Simulation summary

triclinic Ag₃Cu₃O₂ [P1, #1] by PBEsol+U (remark: doubtful: it includes the strain energy of another functional's geometry) => mixing enthalpy with respect to P3̄1m Ag₃O and P3̄1m Cu₃O 18.17 meV atom⁻¹